compound; space group; system; theory; remark; highest power factor over relaxation time (300 K) [×10¹⁰ W/(m K² s)]; highest power factor over relaxation time (600 K) [×10¹⁰ W/(m K² s)]; highest power factor over relaxation time (900 K) [×10¹⁰ W/(m K² s)]
WN₂ (tungsten dinitride); Fd3̄m; conduction electrons; HSE06 + spin-orbit coupling; -; 4.0; 11; 19
Ag₂VO₂(PO₄) (silver vanadium phosphorus oxide); C2/m; conduction electrons; r²SCAN + spin-orbit coupling; The electrons are so heavy that they may hop rather than move in bands, which the calculation assumes; 13; 19; 20